DFT results

According to r2SCAN+rVV10, Br1 Mg1 Sb1 Se2 in C2/m has a calculated smallest direct band-gap energy Eg,dir of 2.01 eV and a calculated band-gap energy (incl. SOC) of 1.80 eV.

According to AM05, Si1 Ti3 in Pmmn has a formation energy of -0.5 eV atom⁻¹.

At the r2SCAN+U level, Ac2MnCrO6 in Cmmm shows a Bader partial charge averaged over Mn sites of 1.82 e, a Bader partial charge averaged over Cr sites of 1.84 e, a Bader partial charge averaged over Ac sites of 2.28 e and a Bader partial charge averaged over O sites of -1.37 e.

According to r2SCAN+rVV10, K₂NaH₂IO₆·4H₂O in P1̄ has a formation energy of -1.2 eV atom⁻¹.

According to r2SCAN with spin–orbit coupling, conduction-band electrons in Ge1 S2 Se2 Sr2 in Ama2 has a S (300 K, doping 1e+18 cm⁻³) of -414 μV K⁻¹, a S (300 K, doping 1e+19 cm⁻³) of -223 μV K⁻¹ and a S (300 K, doping 1e+20 cm⁻³) of -75 μV K⁻¹.

At the PBEsol level, Co1 Mg2 N4 P1 in I4̄2m shows a V/N of 11 A^3/atom.

At the r²SCAN level, N1 V8 in P4₂/mnm (at T = 300 K) (remark: metallic, and in good metals electrons carry most of the heat; the lattice part leaves out scattering by electrons, so may be too high) shows a lattice thermal conductivity along the a axis within a single 100 nm grain of 17 W/mK, an intragrain lattice thermal conductivity along b for a grain size of 100 nm of 17 W/mK and a c-axis κph within one 100 nm crystallite of 39 W/mK.

At the r2SCAN+rVV10 and r2SCAN level, Al1 Na1 Te2 in I4/mcm shows an αe of 1.23, a conduction-band polaron binding energy of 25 meV, a polaron-renormalized electron effective mass of 0.38 m_e and an averaged LO-phonon energy ELO of 20 meV.

According to r²SCAN, Co4 Ni1 Sc5 in P4/mmm has a principal EFG component Vzz at the Ni site of -0.56 ×10²¹ V/m², a η of the EFG at Ni of 0.00, an unsigned quadrupole coupling constant (QCC) of Ni of 2.21 MHz and a highest NQR transition frequency for Ni of 1.11 MHz.

According to RPA@r2SCAN, MnRhF6 in R-3 (remark: not the ground state; doubtful: it includes the strain energy of another functional's geometry) has a formation energy of -2.1 eV atom⁻¹.

According to PBEsol, Cr1 Ta4 in I4/m has a frequency of the lowest Γ-point optical mode (negative values denote imaginary frequencies) of 110.8 1/cm.

According to r2SCAN with spin–orbit coupling, Co1 Fe14 Ge1 in Cmmm has a magnetic polarization J (spin only) of 2.38 T.